Fe3GaAl2 (P4/mmm), -1.2% biaxial strain in the (001) plane by PBEsol -> strain normal to the (001) plane 1.393 %